Simulation summary

Crystal	Symmetry	Method	Result
Ga2Hf5N3	R-3m, #166	r2SCAN	hull distance 49 meV atom⁻¹; E_coh 6.53 eV per atom; electronic DOS g(EF) 0.30 per eV per atom; Sommerfeld parameter γ from the bare DOS at EF 7.0 mJ/(mol K²); crystal density 12.22 g/cm^3; formation energy E_f calculated with spin–orbit coupling (SOC) -1.342 eV per atom
Ag3Al2Zn7	P2/m, #10	r2SCAN	hull distance 101 meV atom⁻¹; E_coh 2.11 eV per atom; electronic DOS g(EF) 0.22 per eV per atom; Sommerfeld parameter γ from the bare DOS at EF 6.4 mJ/(mol K²); crystal density 7.24 g/cm^3
La2Ni2Sn	C2/c, #15	r2SCAN	hull distance 52 meV atom⁻¹; E_coh 4.61 eV per atom; electronic DOS g(EF) 0.60 per eV per atom; Sommerfeld parameter γ from the bare DOS at EF 7.05 mJ/(mol K²); crystal density 7.67 g/cm^3; formation energy E_f calculated with spin–orbit coupling (SOC) -0.526 eV per atom
Ba2Ga5LiMg2N8	P2/m, #10	r²SCAN, harmonic	first phonon band gap edge ratio from r2SCAN (upper/lower, 1 when there is no gap) 1; zero-point energy (r2SCAN) 65.1 meV atom⁻¹; vibrational entropy S_vib at 298 K (r2SCAN) 362 J/(mol K)